| crystal | symmetry | system | method | remark | result |
|---|---|---|---|---|---|
| KNaMoO₄ | #62 | - | HSE06 | - | ΔHf -2.08 eV atom⁻¹ |
| Co2Pt2Ni3 | C2/m | +1.6% uniaxial strain along [010] | HSE06 | doubtful: it relaxed to a cell whose proportions differ from the given one's by over 8% | total magnetic moment per atom 1.08 μ_B/atom |
| CuMgSi₄O₁₀ | #130 | - | HSE06 | - | maximum absolute local magnetic moment on Cu (atomic-sphere integration) 0.77 Bohr magnetons |
| Rb₂P₂S₆ | #71 | negative charge carriers (e⁻) | r2SCAN + SOC | - | peak relaxation-time-normalized power factor at room temperature 12 ×10¹⁰ W/(m K² s); peak relaxation-time-normalized power factor at 600 K 23 ×10¹⁰ W/(m K² s); peak relaxation-time-normalized power factor at 900 K 27 ×10¹⁰ W/(m K² s) |
| C₈H₇N₃O₂ | #2 | - | r2SCAN+rVV10 | - | me* (DOS) 9.8 m_e; CB effective density of states at room temperature 7.7e+20 per cm³; energy separation between the two lowest conduction bands 0.08 eV; hole effective mass mh* 2.8 m_e; mh* (DOS) 5.6 m_e; VB effective density of states at room temperature 3.3e+20 per cm³ |
| PtS | #131 | -1% uniaxial strain along [100] | WC | - | frequency of the lowest Γ-point optical mode (negative values denote imaginary frequencies) 105.1 cm⁻¹ |
| RhGa/InGaP₂(001) interface | - | - | r2SCAN | - | interfacial energy per unit area (γ_int) 0.72 J/m2 |
| Sc2WMn3 | C2/m | - | r2SCAN | - | ΔHf 0.01 eV atom⁻¹ |
| V₂Rh₃Ir₃ | #187 | - | r2SCAN | - | Fermi-level DOS including spin-orbit effects 0.45 per eV per atom; binding energy per atom relative to free atoms (SOC included) 6.02 eV atom⁻¹ |
| ScTiSnC | #186 | - | r2SCAN | - | distance between the nearest titanium and carbon atoms 2.15 angstrom; distance between the nearest scandium and carbon atoms 2.27 angstrom; distance between the nearest titanium and tin atoms 2.98 angstrom |
| ZrTe | #109 | - | MACE-MPA-0 (machine-learned potential) | - | frequency of the lowest Γ-point optical mode (negative values denote imaginary frequencies) 99.30 cm⁻¹ |
| SrGe₂ | #164 | on the r2SCAN structure | HSE06 | - | calculated VBM–CBM gap 0.00 eV |